Simulation summary

DFT (r2SCAN) run on ErMn2 (Cmcm) finished: largest spin moment within a sphere without 4f moments = 3.83 μB
r2SCAN+U run on Cu3HoO8Pb2Sr2 (#123) finished: largest spin moment within a sphere without 4f moments = 0.59 μB
DFT (r2SCAN) run on Er-124 (Ba2Cu4ErO8) finished: largest spin moment within a sphere without 4f moments = 0.47 μB
DFT (r2SCAN) run on Mn2O3Pr2Se2 (#139) finished: largest spin moment within a sphere without 4f moments = 3.90 μB, mean spin splitting in the top 1 eV of filled states = 0.510 eV, mean spin splitting in the bottom 1 eV of empty states = 0.21 eV
r2SCAN+U run on HoCrO4 (I41/a) finished: largest spin moment within a sphere without 4f moments = 0.80 μB